DFT results

DFT (r2SCAN) run on Ba4InSbO8 [Cmmm, no. 65], neutral point defect V_O finished: change of the net moment by a vacancy = 0.00 μB
DFT (r2SCAN) run on NaHoP2O7 [P21/c, no. 14] finished: rms displacement along one axis at 298 K (Na) = 0.131 Å, rms displacement along one axis at 298 K (Ho) = 0.083 Å, rms displacement along one axis at 298 K (P) = 0.083 Å, rms displacement along one axis at 298 K (O) = 0.114 Å